r²SCAN predicts that Ca2Al3Si4 [Cmc21] has a Re εr at 633 nm wavelength of -5.8 and an ε″(633 nm) of 33.
GGA-PBEsol gives substitutional ruthenium on the molybdenum site (Ru(Mo)) in MoB [C2/c] (1 in 14) a substitution energy of 0.93 eV.
r²SCAN predicts that rutile MgF2 has a calculated minimum direct band gap of 8.07 eV. When it is measured, the optical gap is 11.8 eV (single crystal).
r2SCAN+rVV10 predicts that C14H12CdN4OS2 [C2/c] has a splitting of the top two valence bands of 0.00 eV.
r²SCAN gives Zn2TeO5 [C2/c] (at 600 K) a phonon frequency below which 50% of the heat is carried for a grain size of 100 nm of 71 cm-1 and a phonon frequency below which 90% of the heat is carried for a grain size of 100 nm of 415 cm-1.
r²SCAN predicts that Ti6IrGa [Pm-3] has a N_3d(EF) of Ti in states/(eV·Ti atom) of 0.73, a N_5d(EF) of Ir in states/(eV·Ir atom) of 0.20, a N_4s(EF) of Ga in states/(eV·Ga atom) of 0.015 and a N_4p(EF) of Ga in states/(eV·Ga atom) of 0.087.
r2SCAN+rVV10 predicts that Sr4PSe2Br [P2/m] has a calculated energy band gap of 1.09 eV.
r²SCAN predicts that Y3C [R-3m] (remark: metallic, and in good metals electrons carry most of the heat) has a κel at 300 K from the Wiedemann–Franz relation of 4.9 W m⁻¹ K⁻¹, a B/G of 1.85, a speed of sound (longitudinal) of 4.50 km s⁻¹, a shear wave velocity of 2.52 km s⁻¹, an average sound velocity of 2.81 km s⁻¹, a ΘD of 282 K and a κph,min of 0.60 W m⁻¹ K⁻¹.